First-principles data

r2SCAN+rVV10 run on Bi2S2BrCl (space group Pmm2) finished: occupation n_6s per Bi atom = 2.0, normalized first moment of the occupied Bi 6s projected density of states about the VBM = -9.70 eV, occupation n_6p per Bi atom = 2.0, occupation n_3p per S atom = 4.7, normalized first moment of the occupied S 3p projected density of states about the VBM = -2.04 eV, occupation n_4p per Br atom = 5.4